r2SCAN predicts that orthorhombic Co2Mo [Immm] (remark: another spin order may be lower) has a magnetic moment of 2.41 μB per formula unit. PBE+U gives SrCu3V4O12 [C2/m] (remark: another spin order may be lower) a magnetic moment of 1.0 μB per formula unit. r2SCAN predicts that orthorhombic HfMoSi [Pnma] has a magnetic moment of 0.00 μB per formula unit. vdW-DF-cx gives orthorhombic BiFS [Pmn21] a magnetic moment of 0.00 μB per formula unit. r2SCAN+U predicts that Sr2FeNbO6 [P4/mmm] has a magnetic moment of 0.00 μB per formula unit. MGGAC predicts that tetragonal AlCrNi2 [P42/mmc] (remark: another spin order may be lower) has a magnetic moment of 4.79 μB per formula unit. r2SCAN+rVV10 gives monoclinic CuSrTe3V [P21/m] a magnetic moment of 2.05 μB per formula unit. r2SCAN gives monoclinic BaCuF7Ni [C2] a magnetic moment of 0.00 μB per formula unit. r2SCAN+rVV10 gives monoclinic BaCuTe2 [P21/c] a magnetic moment of 0.00 μB per formula unit. r2SCAN+rVV10 predicts that rhombohedral I6PtRa [R-3] has a magnetic moment of 0.00 μB per formula unit. PBEsol gives tetragonal AlInZr [I41/amd] a magnetic moment of 0.00 μB per formula unit. r2SCAN predicts that cubic PbS4Sr3 [Pm-3m] has a magnetic moment of 0.00 μB per formula unit. PBE predicts that rhombohedral Ga9Ni7 [R3] has a magnetic moment of 0.00 μB per formula unit. revPBE predicts that tetragonal Co2MnNi [I4/mmm] (remark: another spin order may be lower) has a magnetic moment of 6.96 μB per formula unit. r2SCAN predicts that tetragonal Cu2Se4SiSr [I-42m] has a magnetic moment of 0.00 μB per formula unit. r2SCANh gives monoclinic O8Pb2Ti3 [C2/m] a magnetic moment of 0.00 μB per formula unit. PBEsol predicts that hexagonal AsMn [P63/mmc] has a magnetic moment of 2.52 μB per formula unit. r2SCAN+rVV10 gives monoclinic SeTa [P21/m] (remark: the magnetic order is undecided) a magnetic moment of 0.07 μB per formula unit. BLYP gives cubic FePd2Rh [Fm-3m] (remark: another spin order may be lower) a magnetic moment of 3.96 μB per formula unit. r2SCAN predicts that TiP2 [P4/nmm] has a magnetic moment of 0.00 μB per formula unit. r2SCAN gives CaPt4Ga2 [I4/mmm] a magnetic moment of 0.00 μB per formula unit. PBE gives Zr5Co3B [P63/mcm] a magnetic moment of 0.00 μB per formula unit. r2SCAN predicts that tetragonal SiTa2 [I4/mcm] has a magnetic moment of 0.00 μB per formula unit. r2SCAN predicts that MgCrB3O7 [Cmme] has a magnetic moment of 0.00 μB per formula unit. r2SCAN+rVV10 gives tetragonal Al2CuP5Sn2 [P-4] a magnetic moment of 0.00 μB per formula unit. PBE gives orthorhombic Cd3CoS3Se [Amm2] (remark: another spin order may be lower) a magnetic moment of 3.00 μB per formula unit. r2SCAN+U+rVV10 predicts that triclinic MnO6SnZn2 [P1] has a magnetic moment of 0.00 μB per formula unit. vdW-DF3-opt2 gives rhombohedral Bi3IrS3 [R3] a magnetic moment of 0.00 μB per formula unit. HSE06 predicts that monoclinic BaCdO8S2 [C2] has a magnetic moment of 0.00 μB per formula unit. SCAN predicts that cubic Co3Mn [Pm-3m] (remark: doubtful) has a magnetic moment of 7.89 μB per formula unit. r2SCAN predicts that monoclinic FLi4O4V [Cc] has a magnetic moment of 0.00 μB per formula unit. PBEsol gives cubic O3PbRu [Pm-3m] (remark: another spin order may be lower) a magnetic moment of 1.20 μB per formula unit.